Computed values

Within r²SCAN, In2Ga2BAs5 in No. 5 is found to have an energy relative to the I-4m2 order of -0.870 meV/atom.